Simulation summary

We ran r²SCAN on Pd3In7 (space group Im-3m) and found that its volume of the conventional unit cell is 858.0 Å³ and its number of atoms in the cell is 40.
When AlGaTe2 (space group P4/mmm, No. 123) is calculated with r²SCAN, the volume of the conventional unit cell is 99.91 Å³ and the number of formula units Z is 1.
When Ag2Cu3Al5 (space group Cm, No. 8) is calculated with GGA-PBEsol, the unit cell volume is 300.7 Å³, the number of atoms in the cell is 20 and the volume per atom is 15.03 Å³.
When Li2SnF6 (space group P-31m, No. 162) is calculated with SevenNet-0 (machine-learned potential), the conventional cell volume (9 atoms) is 102.2 Å³ and the volume per atom is 11.35 Å³.